Calculated properties

compound & space group & theory & result \\
\hline
NbVW$_2$ & Immm & r²SCAN & DOS at the Fermi level 0.79 per eV per atom \\
ScCr$_2$AlO$_6$ & R3 & PBEsol+U & maximum spin magnetic moment on a single atom 2.925 μB \\